We ran r2SCAN+U on Cu3FeGa4O9 (P-6m2) and found that its net magnetization after relaxing the spin orientations is 0.00 T and its m<sub>net</sub> per magnetic atom (spins free to rotate) is 0.00 μ_B.
We ran r2SCAN+U on Na3SrCrW2ReO12 (P2/c) and found that its net magnetization after relaxing the spin orientations is 0.07 T and its m<sub>net</sub> per magnetic atom (spins free to rotate) is 0.71 μ_B.